First-principles data

- CdBr$_2$(0001) [P6$_3$mc] [4H polytype] on MoTe$_2$(0001) [P6$_3$/mmc]: r²SCAN+rVV10 work of separation 0.218 J m-2, minimum interfacial distance 3.80 angstrom, interfacial dipole shift -0.0389 eV